DFT results

Compound; Symmetry; Case; lab value; Method; Remark; Result
Ba₂Pt₃HgSn₄; #115; -; -; AM05; doubtful; density of electronic states g(E) within roughly 0.2 eV on either side of the Fermi level 0.444 states/eV per atom
SiSeS; #46; -; SiSeS (phase not stated): density = 2.63 g/cm³ (orthorhombic, shock-synthesised); r2SCAN+rVV10; -; "E_above_hull 15 meV per atom; cohesive energy per atom 4.15 eV atom⁻¹; density 2.93 g/cm³"
Ba₂YbSbO₆; #225; for T = 300 K; -; r²SCAN; -; "κ_lat 5.7 W/mK; lattice thermal conductivity κl in the absence of isotopic disorder 5.7 W/mK; lattice thermal conductivity of a polycrystal with 100 nm grains 4.2 W/mK; phononic thermal diffusivity 2.4 mm²/s; isochoric heat capacity per unit volume 2.32 MJ/(m³ K); heat-capacity-weighted anharmonic linewidth (% of frequency) 1.9"
TaCoAs; #62; -; -; r²SCAN; -; mean local plus induced spin moment per Co atom 0.79 μ_B
Hf₂SnO₆; #14; -; -; r2SCAN+rVV10; -; formation energy -3.18 eV atom⁻¹
vanadium(IV) sulfide (VS₂); #119; (110) slab; -; r²SCAN; -; surface energy γ 0.22 J/m2
NaBaPdH₃; #194; -; -; r²SCAN; -; "E_above_hull 0.0 meV per atom; cohesive energy per atom 2.88 eV atom⁻¹; density 4.64 g/cm³"
Co₂O; #58; -; -; GGA-PBEsol; -; "density 7.588 g/cm³; mean nearest-neighbour distance 1.877 angstrom; a-axis length 4.604 angstrom; unit-cell parameter b 4.879 angstrom; lattice parameter c 2.608 angstrom; average O-site bond length (6 nearest neighbors) 1.980 angstrom"
cristobalite-type boron orthophosphate; -; pressurized to 8 GPa; -; r²SCAN; -; dilatation ΔV/V -10.62 %
GaTa₄Te₆Se₂; #44; -; -; r2SCAN+rVV10; -; V/N 25.7 A^3/atom
Ba₃B₆O₁₁(OH)₂; #7; for T = 300 K; -; r²SCAN; -; "frequency at 50% cumulative lattice thermal conductivity for 100 nm grains 78 cm^-1; frequency at 90% cumulative lattice thermal conductivity for 100 nm grains 625 cm^-1"
ordered AgIn₀.₅Ga₀.₅O₂; #13; SL with (m, n) = (2, 2); -; mBEEF; doubtful: it includes the strain energy of another functional's geometry; formation energy -1.32 eV atom⁻¹
Gd2CuO4; Cmce; -; -; r²SCAN; -; "elastic modulus c44 49.5 GPa; elastic modulus c55 25.6 GPa; elastic modulus c66 8.9 GPa"
CaFe2O4-type magnesium aluminium oxide; -; beryllium-on-aluminum substitution, multiplicity 4, Wyckoff letter c, fractional position 0.09, 0.25, 0.9; -; r2SCAN with HSE06 band edges; further charges may be stable; "ZPL of the conduction-band-to-defect transition (initial charge state 0) 5.28 eV; Franck–Condon relaxation energy on electron trapping by the 0 charge state 1.77 eV; average phonon energy for electron capture in charge state 0 72 meV; lower limit on the Huang–Rhys factor for electron capture by a center of charge 0 24.5; classical CC-diagram barrier to nonradiative electron trapping by a defect of charge 0 1.74 eV; Eem (radiative e⁻ capture, initial charge 0) 3.51 eV"
LaSc₂Au₃; #123; -; -; r²SCAN; -; "CIE 1976 lightness 76; redness (a*) -7; CIELAB b* 10; chroma C* 12"
rhombohedral Bi(011̄2)/zircon-type ZrSiO₄(110); -; -; -; r2SCAN+rVV10 with HSE06 band edges; this method failed a lab check: a barrier's change between two metals on one substrate; "Schottky barrier Φn 1.35 eV; Schottky barrier Φp 5.14 eV"